DFT results

r²SCAN+rVV10 run on argon(110) on top of Bi2GeO5(100) finished: work of separation = 0.0884 J/m², shortest distance across = 3.25 Å, interface dipole = -0.0875 eV
r²SCAN+rVV10 run on zirconium(10-11) on top of indium monosulfide (101) (remark: this method failed a lab check: work of separation) finished: work of separation = 3.05 J/m²
r²SCAN+rVV10 run on V3Sb(111) on top of germanium(111) (remark: this method failed a lab check: work of separation) finished: work of separation = 3.47 J/m²
r²SCAN+rVV10 run on TmTl(100) on top of vanadium nitride (100) finished: work of separation = 2.84 J/m², shortest distance across = 2.22 Å, contact potential = -0.16 eV
r²SCAN+rVV10 run on calcium pyrovanadate (101) on top of ferroelectric orthorhombic zirconia(100), fit 2 finished: work of separation = 1.12 J/m², shortest distance across = 1.94 Å, interface dipole = -1.08 eV
r²SCAN+rVV10 run on LiZn(110) on top of lanthanum zirconate (110) (remark: this method failed a lab check: work of separation) finished: work of separation = 0.747 J/m²
r²SCAN+rVV10 run on V3Ge(110) on top of lithium zinc nitride (110) (remark: this method failed a lab check: work of separation) finished: work of separation = 3.91 J/m²
r²SCAN+rVV10 run on TiAlN2(001) [rock salt (100)] on top of Sr3BiN(110) (remark: this method failed a lab check: work of separation) finished: work of separation = 0.59 J/m²